1. Nb6PdGa in Pm-3: r2SCAN (remark: the magnetic order is undecided) largest local moment 0.16 μB, Js 0.15 T, absolute DOS spin polarization at EF 18 %, energetic preference for ferromagnetism over the lowest-lying alternative ordering 3 meV per magnetic atom
2. BaIn2Te2S2(010) surface in Cccm, No. 66, terminated by a half layer of Ba over S, from the bulk band edges: r2SCAN+rVV10 surface electron affinity (EA) 2.07 eV
3. Ni3Si in Pm-3m, No. 221: r2SCAN mean atomic volume 10.4 A^3/atom
4. Na2PtF6 in P4_2/mnm, No. 136: r2SCAN me* (DOS) 9.9 m_0, effective density of states in the conduction band at 300 K 7.8e+20 per cm³, E_CB2 − E_CB1 0.00 eV, hole mass 14 m_0, hole DOS mass mdh 19 m_0, effective density of states at the valence band edge at 300 K 2e+21 per cm³
5. Zr5Al3C in P63/mcm, (0001) surface, ending in Zr3Al3 over Zr2C and, on the other side, ending in Zr2C over Zr3Al3: r2SCAN averaged surface energy E_surf 1.98 J/m², isotropic part of the mean tensile surface stress 0.2 N/m
6. PbTiGeO5 in C2/c, No. 15, P = 16 GPa: HSE06 strong optical absorption onset E_onset at 10 μm⁻¹ 3.656 eV, reflectance at 589 nm 16.08 %, real refractive index (589 nm) 2.339, extinction coefficient k at 589 nm 0.000, real refractive index (193 nm) 2.245, extinction coefficient k at 193 nm 0.839
7. Sc13Ni6In in R-3m, No. 166: r2SCAN magnetic moment 0.00 Bohr magnetons per atom
8. Ba2IrSnN in P4/mmm, No. 123: r2SCAN+rVV10 interband ε2 at 0.5 eV 72, interband ε2 at 0.75 eV 44, interband ε2 at 1 eV 33, interband ε2 at 1.25 eV 17, interband ε2 at 1.5 eV 10, interband ε2 at 2 eV 4.7
9. AgNiGaF6 in P-31c, No. 163: r2SCAN+U and HSE06 position of the strongest infrared absorption band 386 1/cm, IIR of the strongest band 842 km/mol, total infrared absorption intensity 1787 km/mol, frequency of the highest polar LO mode 540 1/cm
10. CaCd2As2(0001) grown on AgTcO4(001): r2SCAN+rVV10 interfacial work of separation 0.684 J/m², smallest cross-interface atomic separation 2.31 angstrom, interfacial dipole shift -1.59 eV
11. ScPd2InGa2 in P-3m1: r2SCAN Vzz(Ga) 11.0 ×10²¹ V/m², asymmetry parameter of the electric field gradient at Ga 0.00, magnitude of CQ(Ga) 45.5 MHz, highest-frequency Ga NQR line 22.7 MHz
12. Sr4RhBr5 in C2/m, No. 12: r2SCAN+rVV10 NN Sr–Rh separation 2.94 angstrom, NN Sr–Br separation 3.02 angstrom
13. RuCo6Ni in P4/mmm, No. 123: SOGGA mean atomic volume 10.5 A^3/atom
14. apatite-type Ba5Mn3O12F: r2SCAN+U effective density of states at the valence band edge at 300 K 3.4e+20 per cm³, energy offset ΔE to the next same-spin valence band 0.00 eV, ΔE to VB top of opposite spin 0.03 eV
15. La4AsTe3 in Cmmm, No. 65, Br-for-Te substitution (site 2 of 2), on 1 of 12 sublattice sites: r2SCAN+SOC (remark: doubtful: it includes the strain energy of another functional's geometry) substitutional energy 0.45 eV
16. ZrVO4 in C2/m, No. 12, 600 K: r2SCAN+U lattice contribution to the thermal conductivity along a within one grain of size 100 nm 2.7 W/m-K, b-axis lattice thermal conductivity of a single 100 nm grain 3.2 W/m-K, lattice contribution to the thermal conductivity along c within one grain of size 100 nm 2.4 W/m-K
17. CaMgAlPN4(0001) surface in P3_1, No. 144: r2SCAN (remark: may be polar) surface energy γ 2.06 J/m²
18. CuSnF5 in C2/c, No. 15: r2SCAN density ρ 4.45 g/cm^3
19. SrUTaO6 in P-31c, No. 163: r2SCAN+U shifted to the HSE06 gap RI at 589 nm (polarization ⊥ c) 2.06, refractive index along the c axis at 589 nm 1.86
20. ScInF4 in C2/c, No. 15, O-for-F substitution, 8f (0.21, 0.46, 0.69): r2SCAN with HSE06 band edges emission linewidth at 300 K for electron capture by the 0 charge state 0.68 eV
21. Sr5Si2N6 in C2/c, No. 15, holes: r2SCAN with spin–orbit coupling thermoelectric power at 300 K and a carrier density of 1e+18 cm⁻³ 564 μV K⁻¹, thermoelectric power at 300 K and a carrier density of 1e+19 cm⁻³ 366 μV K⁻¹, thermoelectric power at 300 K and a carrier density of 1e+20 cm⁻³ 175 μV K⁻¹
22. BiInS3 in P2_1/m, No. 11: r2SCAN+rVV10 shifted to the HSE06 gap calculated onset–gap separation (E_onset − E_gap) 0.39 eV, direct absorption onset at α = 10 μm⁻¹ 2.70 eV, α_dir(589 nm) 0.00 per μm, limiting efficiency of a 0.5-micrometre-thick solar cell based on the direct absorption spectrum 13.5 %
23. CaGeSiO5 in C2/c, No. 15, self-trapped hole: r2SCAN self-trapping energy 0.95 eV, level position above the VBM 2.26 eV, structural distortion energy ΔE_dist 1.31 eV, hopping activation energy Ea 0.38 eV
24. Li2HfSe2S in Immm, No. 71: r2SCAN mean atomic volume 19.5 A^3/atom
25. VRuRhGe in I-4m2, No. 119: r2SCAN with spin–orbit coupling orbital magnetic moment of vanadium with spins along c 0.007 μB, orbital magnetic moment of ruthenium with spins along c 0.001 μB, orbital magnetic moment of rhodium with spins along c -0.001 μB, V orbital magnetic moment (spin quantization axis along a) 0.000 μB, Ru orbital magnetic moment (spin quantization axis along a) 0.003 μB, Rh orbital magnetic moment (spin quantization axis along a) -0.003 μB
26. PtAu8 in I4/mmm, No. 139: r2SCAN E_form 0.01 eV atom⁻¹
27. La2Rh4Zn3 in Cmce: r2SCAN interband ε2 at 0.5 eV 55, interband ε2 at 0.75 eV 53, interband ε2 at 1 eV 42, interband ε2 at 1.25 eV 40, interband ε2 at 1.5 eV 29, interband ε2 at 2 eV 23
28. Cu2ZnSnSe3S in P1, at 300 K: r2SCAN median mean free path of heat carriers 220 nm, median vg of heat-carrying phonons 2.4 km/s, median relaxation time of heat-carrying phonons 91 ps
29. NHS2O4F2 in P2_1, No. 4: HSE06 calculated min. direct gap 8.28 eV, bandgap calculated with spin–orbit coupling (SOC) 8.19 eV
30. NiMo2Re2S8 in Imm2, No. 44: r2SCAN me* (DOS) 4.4 m_0, effective density of states in the conduction band at 300 K 2.3e+20 per cm³, gap to the next-higher conduction band in the same spin channel 0.00 eV, hole mass 3.6 m_0, hole DOS mass mdh 5.0 m_0, effective density of states at the valence band edge at 300 K 2.8e+20 per cm³
31. Mn3Pd12Pt in P4/mmm, No. 123: r2SCAN Js 0.80 T, spin polarization ratio at the Fermi level -48 %
32. AgHg2InS4 in I-42m, No. 121, uniaxial [001] strain of +3%: PBEsol lowest q = 0 optical phonon frequency ν_opt (minus sign if imaginary) 30.69 1/cm